DFT results

According to r2SCAN+rVV10, As1 Au1 K2 in Cmcm, #63 has a principal component of the electric field gradient at the potassium site of -1.03 ×10²¹ V/m², a K quadrupolar asymmetry parameter η_Q of 0.66, an absolute value of eQV_zz/h at the potassium nucleus of 1.50 MHz, a max. NQR freq. (K) of 0.805 MHz, a principal component of the electric field gradient at the arsenic site of -10.4 ×10²¹ V/m² and an As quadrupolar asymmetry parameter η_Q of 0.11.

At the r2SCAN level, Sc3 Sn1 in Pm-3m, #221 shows a shear modulus μ of 45.7 GPa, a Young's modulus E of 113 GPa, a Poisson coefficient of 0.23, a theoretical density of 4.57 g/cm³, a hydrostatic bulk modulus of 69.7 GPa and an A_U of 0.54.

At the r2SCAN level, ScMnCu4Ga2 in P4/mmm shows a C11 of 214 GPa, a C12 of 42.8 GPa, a C13 of 107 GPa, a C33 of 146 GPa, a C44 of 79.6 GPa and a C66 of 19.4 GPa.

At the r2SCAN level, Co5 Fe1 Ir6 in P2/m, #10 shows a mean Bader atomic volume of iron of 9.1 Å³, a mean Bader atomic volume of cobalt of 9.5 Å³ and a mean Bader atomic volume of iridium of 16.1 Å³.

At the r2SCAN level, As2 Ca2 Pd5 in P4/mmm, #123 shows a volume-normalized absorption cross section of a small nanosphere in water (400–700 nm) of 23 μm²/μm³ and a volume-normalized absorption cross section of a small nanosphere in water (700–1350 nm) of 5.5 μm²/μm³.

At the r2SCAN level, Al1 Ni4 Si3 in R3, #146 shows a volume per atom of 11.2 A^3/atom.

According to r2SCAN, NaTbS2 in R-3m (at 300 K) has an upper cut-off frequency enclosing 50% of the integrated spectral thermal conductivity κ(ω) for 100 nm grains of 78 cm⁻¹ and an upper cut-off frequency enclosing 90% of the integrated spectral thermal conductivity κ(ω) for 100 nm grains of 153 cm⁻¹.

At the LDA level, spinel tin nitride in Fd-3m, #227 shows a C33 of 282 GPa, a C44 of 136 GPa and a C66 of 136 GPa.

According to r2SCAN, Ag2 Cd1 Ge1 O4 in I-4, #82 has a real dielectric function ε_1(633 nm) of 5.6 and an imaginary part of the dielectric function at 633 nm of 1.0.

According to r2SCAN with HSE06 band edges, a vacant Al site in Al1 Ir1 Mg1 Ti1 in F-43m, #216 (at the chemical potential limit most favorable to the defect) has a formation energy at the VBM for charge state 0 of 2.71 eV, a formation energy at the VBM for charge state -1 of 2.72 eV, a formation energy at the VBM for charge state -2 of 2.76 eV and a formation energy at the VBM for charge state -3 of 2.86 eV.

At the r2SCAN+U level, CoSiO3 (cobalt metasilicate) in Pbca, #61 shows an antiferromagnetic ordering temperature of 26 K, a mean-field critical temperature of 44 K, a Curie-Weiss temperature θ_CW of 29 K, a spin-wave bandwidth of 13 meV, a highest magnon speed of 1.1 km/s and a spin-wave velocity along the slowest direction of 0.69 km/s. In the lab, CoSiO3 (phase not stated) shows a Néel temperature of -223 °C.

According to r2SCAN+rVV10, Gd1 Rb1 Se3 Zn1 in Cmcm, #63 has a principal component of the electric field gradient at the rubidium site of 1.07 ×10²¹ V/m², a Rb quadrupolar asymmetry parameter η_Q of 0.57, an absolute value of eQV_zz/h at the rubidium nucleus of 3.46 MHz, a max. NQR freq. (Rb) of 1.82 MHz, a principal component of the electric field gradient at the gadolinium site of 6.53 ×10²¹ V/m² and a Gd quadrupolar asymmetry parameter η_Q of 0.23.

At the SCAN level, Hf1 Mo6 Nb1 in P4/mmm, #123 shows an average DOS within approximately ±0.2 eV of the Fermi level of 0.579 states/eV per atom.

At the r2SCAN level, Ga4Al2AsSb5 in C2 (+1% biaxial strain in the (001) plane) shows a m_e* of 0.05 m0.

According to r2SCAN+rVV10, LaMgInTe3 in Cmcm (remark: has imaginary modes; without LO-TO splitting) has a top zone-centre optical mode of 278 cm⁻¹.

According to r2SCAN, C2 Pb1 Si1 Ti4 in P-6m2, #187 (plane: (0 0 1), along: 1 0 0) has an ideal shear strength on the (001) plane along the a axis of 6.7 GPa and a critical shear strain γ_c at peak stress of 9 %.

At the r2SCAN with HSE06 band edges level, a F antisite on the O site in F2 O3 Sr2 Ti1 in P4/nmm, #129 (Wyckoff 4f, x = 0.75, y = 0.25, z = 0.29) (remark: further charges may be stable) shows an unpaired-electron count n_unp at a net charge of +1 of 0.00 and an unpaired-electron count n_unp at a net charge of 0 of 1.

At the PBEsol level, As1 Na2 P1 S4 in P1, #1 (uniaxially strained by +2% along [001]) shows a static relative permittivity of 8.6.

At the r2SCAN level, Ba1 Ga1 Ge1 in P-6m2, #187 shows an absolute value of eQV_zz/h at the gallium nucleus of 6.37 MHz, a max. NQR freq. (Ga) of 3.18 MHz, a principal component of the electric field gradient at the germanium site of -6.01 ×10²¹ V/m², a Ge quadrupolar asymmetry parameter η_Q of 0.00, an absolute value of eQV_zz/h at the germanium nucleus of 28.5 MHz and a max. NQR freq. (Ge) of 4.75 MHz.

According to HSE06, Si on the Al site adjacent to Mg on the Al site in α-alumina in R-3c, #167 (remark: some electrons of Mg_Al–Si_Al(-4) may be the host's own) has a μ_spin(q = -4) of 0 Bohr magnetons.

According to r2SCAN+rVV10, Au1 Br4 Sb1 in C2/c, #15 has a formation energy relative to the convex hull of 94 meV per atom, an atomisation energy per atom of 2.48 eV atom⁻¹, a theoretical density of 4.86 g/cm³ and a formation energy E_f calculated with spin–orbit coupling (SOC) of -0.366 eV atom⁻¹.

At the PBEsol level, Cu2MgSnS2Se2 in C2 shows a volume per atom of 21.9 A^3/atom.

At the r2SCAN+rVV10 level, Ce2 Dy1 K3 Se6 in C2/m, #12 shows an enthalpy of formation of -2.03 eV atom⁻¹.

At the r2SCAN level, the 99Ru Mössbauer parameters of Ga3 Ru4 V1 in I4/mmm, #139 shows a Ru isomer shift relative to Ru metal of -0.45 mm/s, an e²qQ for Ru of 0.05 mm/s, a principal component of the electric field gradient at the ruthenium site of 0.67 ×10²¹ V/m² and a Ru quadrupolar asymmetry parameter η_Q of 0.34.